compound & symmetry & system & theory & remark & result \\
\hline
(210) cubic NiAs$_{2}$ surface & - & no spin & r²SCAN & - & γ$_{surf}$ 1.11 J/m^2 \\
amorphous Al53Ge36Sr11 oxide & - & - & r2SCAN+rVV10 & a learned potential made the glass & mean Born charge of Al 2.76 e; mean Born charge of Ge 3.31 e; mean Born charge of O -1.80 e; mean Born charge of Sr 2.52 e \\
Rh & - & dilute solid solution of titanium & r²SCAN & it replaces Rh & solution energy relative to the elemental solute -2.62 eV; heat of solution ΔH$_{sol}$ at the solubility limit 0.21 eV; solute misfit volume 1.0 Å³ per solute atom; E$_{bind}$ of the solute with its most strongly bound neighboring vacancy -0.15 eV \\
Y$_{2}$Cu$_{6}$Al & P$\bar{3}$m1 & - & r²SCAN & - & G 33.5 GPa; elastic modulus 90.9 GPa; Poisson's ratio σ 0.36; ρ$_{calc}$ 6.79 g/cm^3; incompressibility K 104 GPa; universal anisotropy index (5G_V/G$_{R}$ + K$_{V}$/K$_{R}$ − 6) 1.3 \\
MgZnC & P4/mmm & 2 + 2 superlattice & HSE & - & ρ$_{calc}$ 4.574 g/cm^3; average distance from each atom to its closest neighbor 2.283 angstrom; lattice parameter along the a axis 3.744 angstrom; lattice constant c 10.54 angstrom; mean interatomic distance between magnesium and its 4 nearest neighbouring atoms 2.296 angstrom; mean interatomic distance between zinc and its 4 nearest neighbouring atoms 2.281 angstrom \\
Ca2CrVO7 & Cm & - & r2SCAN+U & - & V/N 14.6 Å³/atom \\
BaFe4Ti2O11 & C2/c & - & r²SCAN & - & mean-field critical temperature 727 K; T$_{CW}$ -807 K; energy span of the magnon dispersion 91 meV \\
C$_{9}$H$_{8}$MgN$_{2}$O$_{6}$ & Cc & - & r2SCAN+rVV10 & - & second-order elastic constant C$_{44}$ 8.1 GPa; second-order elastic constant C$_{55}$ 9.3 GPa; second-order elastic constant C$_{66}$ 12.7 GPa; second-order elastic constant C$_{15}$ 4.5 GPa; second-order elastic constant C$_{25}$ 9.0 GPa; second-order elastic constant C$_{35}$ 5.8 GPa \\
Hf$_{3}$Ti$_{2}$S$_{5}$Se$_{5}$ & Cm & -3% biaxial strain in the (010) plane, other dimensions held & r2SCAN+D3(BJ) & - & average distance from each atom to its closest neighbor 2.484 angstrom; smallest first-neighbour distance of selenium 2.469 angstrom; longest Se bond length in the first coordination shell 2.671 angstrom \\
MnPt$_{5}$Ge & P4/mmm & - & r²SCAN & - & N(E$_{F}$) with SOC 0.54 per eV per atom \\
Cd(IO3)F & P212121 & - & r²SCAN & - & electron occupation of the 4d subshell per cadmium atom 9.9; occupied Cd 4d band center relative to the valence band maximum -5.63 eV; electron occupation of the 5p subshell per iodine atom 2.2; occupied I 5p band center relative to the valence band maximum -4.71 eV; electron occupation of the 2p subshell per oxygen atom 5.0; occupied O 2p band center relative to the valence band maximum -2.05 eV \\
(100) ScCuOS surface & P4/nmm & 12.6 Å film & r²SCAN & - & calculated E$_{gap}$ 1.54 eV \\
K$_{3}$OAt & Pm$\bar{3}$m & - & r2SCAN+rVV10 & - & ⟨V$_{Bader}$⟩(K) 22.0 Å³; ⟨V$_{Bader}$⟩(O) 22.4 Å³; ⟨V$_{Bader}$⟩(At) 60.7 Å³ \\
Ni$_{7}$Sn$_{3}$ & C2/m & - & r²SCAN & - & Drude plasma frequency 3.72 eV; square root of the mean-square Fermi velocity 3.71 ×10⁵ m/s; ρ·λ 14.5 ×10⁻¹⁶ Ω m²; plasma frequency along the direction where it is lowest 2.98 eV; ω$_{p}$,max 4.32 eV; ρ$_{0λ}$ along the best axis 12.1 ×10⁻¹⁶ Ω m² \\
Fr$_{2}$ScInI$_{6}$ & Fm$\bar{3}$m & - & GGA-PBEsol & - & formation energy -1.38 eV/atom \\
YNi$_{4}$B$_{2}$ & P4$_{2}$/mnm & - & r²SCAN & - & formation energy -0.40 eV/atom \\